Calculated properties

Formula, Space group, Theory, Formation energy from the elements [eV atom⁻¹]
monoclinic C4ILa3N8, P2_1/m, r2SCAN+rVV10, -1.00
orthorhombic CuKTe3Th, Cmcm, r²SCAN, -1.18
tetragonal C2HfSi, P-4m2, vdW-DF-cx, -0.01
trigonal C2Cs2Pt, P-3m1, r²SCAN, -0.18